According to r2SCAN, monazite NdPO4 has a one-dimensional r.m.s. amplitude of vibration of neodymium atoms at 298 K of 0.067 Å, a one-dimensional r.m.s. amplitude of vibration of phosphorus atoms at 298 K of 0.063 Å and a one-dimensional r.m.s. amplitude of vibration of oxygen atoms at 298 K of 0.087 Å.
At the HLE16 level, RbMgCrBr6 (P312) shows a maximum local spin moment of 3.659 μB.